Calculated properties

La$_2$Pt$_4$In$_3$Ge in No. 115 / r²SCAN / hull distance 90 meV/atom / cohesive energy (E$_{coh}$) 5.04 eV per atom / Fermi-level density of states 0.55 per eV per atom / bare linear specific-heat coefficient γ$_b$ 13.0 mJ/(mol K²) / theoretical density 11.05 g/cc / formation energy per atom including spin-orbit coupling -0.850 eV per atom
Co$_2$AsTe$_2$ in No. 194 / r²SCAN+rVV10 / hull distance 43 meV/atom / cohesive energy (E$_{coh}$) 3.78 eV per atom / Fermi-level density of states 0.47 per eV per atom / bare linear specific-heat coefficient γ$_b$ 5.55 mJ/(mol K²) / theoretical density 7.85 g/cc / formation energy per atom including spin-orbit coupling -0.165 eV per atom
Y$_2$ZrNiCu$_2$Al$_3$ in No. 38 / r²SCAN / hull distance 30 meV/atom / cohesive energy (E$_{coh}$) 4.65 eV per atom / Fermi-level density of states 0.72 per eV per atom / bare linear specific-heat coefficient γ$_b$ 15.21 mJ/(mol K²) / theoretical density 5.52 g/cc
SrAlCr$_2$O$_8$ in No. 8 / r²SCAN+U / hull distance 98 meV/atom / Fermi-level density of states 0.42 per eV per atom / bare linear specific-heat coefficient γ$_b$ 11.9 mJ/(mol K²) / theoretical density 3.52 g/cc